compound, symmetry, method, result
Y3Au4Si2, C2/m, r2SCAN, average Bader volume per Y atom 15.1 Å^3; average Bader volume per Au atom 26.0 Å^3; average Bader volume per Si atom 19.3 Å^3
CaNiGe3, No. 107, r2SCAN, average Bader volume per Ca atom 13.7 Å^3; average Bader volume per Ni atom 15.4 Å^3; average Bader volume per Ge atom 20.4 Å^3
MgAu5Ge, No. 123, r2SCAN, average Bader volume per Mg atom 5.6 Å^3; average Bader volume per Au atom 21.6 Å^3; average Bader volume per Ge atom 13.8 Å^3
CuP3O8, No. 12, r2SCAN, average Bader volume per Cu atom 20.4 Å^3; average Bader volume per P atom 2.7 Å^3; average Bader volume per O atom 14.1 Å^3
CaAu4Ga2Al, R-3m, r2SCAN, average Bader volume per Ca atom 14.0 Å^3; average Bader volume per Au atom 25.0 Å^3; average Bader volume per Ga atom 16.7 Å^3; average Bader volume per Al atom 6.2 Å^3
UNpBr6, No. 12, r2SCAN+rVV10, average Bader volume per U atom 22.6 Å^3; average Bader volume per Np atom 22.0 Å^3; average Bader volume per Br atom 40.2 Å^3
SrTiOsO6, No. 5, r2SCAN, average Bader volume per Sr atom 17.7 Å^3; average Bader volume per Ti atom 7.0 Å^3; average Bader volume per Os atom 10.2 Å^3; average Bader volume per O atom 14.8 Å^3
YPd3Si, No. 99, r2SCAN, average Bader volume per Y atom 15.2 Å^3; average Bader volume per Pd atom 20.2 Å^3; average Bader volume per Si atom 12.3 Å^3
Fr2AmO3, No. 36, r2SCAN, average Bader volume per Fr atom 38.4 Å^3; average Bader volume per Am atom 18.4 Å^3; average Bader volume per O atom 18.0 Å^3
GdPdSn, No. 62, r2SCAN, average Bader volume per Gd atom 18.5 Å^3; average Bader volume per Pd atom 23.9 Å^3; average Bader volume per Sn atom 25.0 Å^3
LaAg7Ga5, No. 44, r2SCAN, average Bader volume per La atom 22.3 Å^3; average Bader volume per Ag atom 18.9 Å^3; average Bader volume per Ga atom 16.1 Å^3
C6H6S6, No. 14, r2SCAN+rVV10, average Bader volume per C atom 10.3 Å^3; average Bader volume per H atom 5.3 Å^3; average Bader volume per S atom 24.0 Å^3
Cs4La3NpS8, No. 166, r2SCAN+rVV10, average Bader volume per Cs atom 37.4 Å^3; average Bader volume per La atom 21.6 Å^3; average Bader volume per Np atom 21.9 Å^3; average Bader volume per S atom 34.1 Å^3
Rb2LiCoH6, No. 164, r2SCAN, average Bader volume per Rb atom 28.8 Å^3; average Bader volume per Li atom 3.4 Å^3; average Bader volume per Co atom 11.5 Å^3; average Bader volume per H atom 11.1 Å^3
LaPd2Cu3, No. 191, r2SCAN, average Bader volume per La atom 20.8 Å^3; average Bader volume per Pd atom 17.8 Å^3; average Bader volume per Cu atom 14.5 Å^3
MgTi2O4, No. 1, r2SCAN+U, average Bader volume per Mg atom 5.2 Å^3; average Bader volume per Ti atom 8.2 Å^3; average Bader volume per O atom 14.2 Å^3
K6Ti2O7, P21/c, r2SCAN, average Bader volume per K atom 20.8 Å^3; average Bader volume per Ti atom 8.4 Å^3; average Bader volume per O atom 20.0 Å^3
Th5Sn3, No. 193, r2SCAN, average Bader volume per Th atom 29.8 Å^3; average Bader volume per Sn atom 33.8 Å^3
SnH3SBr3, No. 26, r2SCAN+rVV10, average Bader volume per Sn atom 23.1 Å^3; average Bader volume per H atom 5.1 Å^3; average Bader volume per S atom 25.9 Å^3; average Bader volume per Br atom 39.4 Å^3
MgZr5Sb3, No. 193, r2SCAN, average Bader volume per Mg atom 8.4 Å^3; average Bader volume per Zr atom 18.6 Å^3; average Bader volume per Sb atom 30.1 Å^3
VRhPt, No. 63, r2SCAN, average Bader volume per V atom 9.2 Å^3; average Bader volume per Rh atom 14.8 Å^3; average Bader volume per Pt atom 17.6 Å^3
NaEr(PO4)F, No. 12, r2SCAN, average Bader volume per Na atom 8.4 Å^3; average Bader volume per Er atom 11.9 Å^3; average Bader volume per P atom 2.7 Å^3; average Bader volume per O atom 14.4 Å^3; average Bader volume per F atom 13.1 Å^3
BaLaSb2S6, P21/c, r2SCAN+rVV10, average Bader volume per Ba atom 26.1 Å^3; average Bader volume per La atom 20.2 Å^3; average Bader volume per Sb atom 22.9 Å^3; average Bader volume per S atom 27.3 Å^3
Li2Hg(HF2)F4, No. 12, r2SCAN, average Bader volume per Li atom 2.9 Å^3; average Bader volume per Hg atom 16.4 Å^3; average Bader volume per H atom 0.8 Å^3; average Bader volume per F atom 14.1 Å^3